Within r2SCAN+rVV10, Ca2AsAt in R-3m is found to have a magnitude of e²qQ/h at the As site of 21.8 MHz, a highest-frequency As NQR line of 10.9 MHz, an electric field gradient V_zz at At of 10.4 ×10²¹ V/m² and a η_Q(At) of 0.00.
MnIr8 in No. 139 was studied in DFT (r2SCAN), where its bulk modulus equals 331 GPa.